At the PET-MAD-S 1.6 (machine-learned potential) level, Nb4ZrC4 (space group I4/m) shows a unit-cell volume (18 atoms) of 230.0 Å³. According to DFT (r2SCAN), AgKF₃ (space group I4/mcm, no. 140) has a unit-cell volume of 322.4 Å³, a number of atoms in the cell of 20 and a volume per atom of 16.12 Å³. At the hybrid DFT (HSE06) level, BaRaPb2F8 (space group P4/mmm) shows a unit-cell volume of 229.9 Å³ and a number of atoms in the cell of 12. At the DFT-PBEsol level, Ba₂Ag₂AsBi (space group P6̄m2, no. 187) shows a unit-cell volume (6 atoms) of 176.5 Å³. According to DFT-PBE, TaAuPb₂O₆ (space group Fm3̄m, no. 225) has a unit-cell volume of 571.2 Å³ and a number of formula units Z of 4. At the rVV10 level, CH2Br2 (space group C2/c) shows a unit-cell volume (Z = 8) of 710.9 Å³. According to r2SCAN+rVV10, CdCaSe₂ (space group P4̄m2, no. 115) has a unit-cell volume (Z = 1) of 126.1 Å³. At the vdW-DF-cx level, Ba2N (space group R-3m) shows a unit-cell volume (hexagonal axes, Z = 3) of 299.2 Å³. At the DFT-PBE level, elpasolite YNaCs₂Br₆ (space group Fm3̄m, no. 225) shows a unit-cell volume (40 atoms) of 1521 Å³. At the DFT-PBE level, SnSiGe2 (space group P3m1) shows a unit-cell volume of 104.2 Å³, a number of formula units Z of 1 and a volume per atom of 26.05 Å³. According to DFT (r2SCAN), CuTaGe (space group P6₃/mmc, no. 194) has a unit-cell volume (6 atoms) of 87.69 Å³. At the r2SCAN+D4 level, C₃O₃N₃Cl₃ (space group Cm, no. 8) shows a unit-cell volume (Z = 2) of 386.4 Å³. According to hybrid DFT (HSE06), Sc2TiS4 (space group Cmmm) has a unit-cell volume (14 atoms) of 265.4 Å³. At the DFT-PBEsol level, CuYb₂BaO₅ (space group Pnma, no. 62) shows a unit-cell volume (36 atoms) of 469.1 Å³. At the DFT-PBEsol level, Pb2GaNbO6 (space group Amm2) shows a unit-cell volume of 253.2 Å³ and a number of formula units Z of 2. At the DFT (r2SCAN) level, Ru4Si3Ge (space group R3) shows a unit-cell volume (hexagonal axes) of 320.2 Å³ and a number of formula units Z of 3.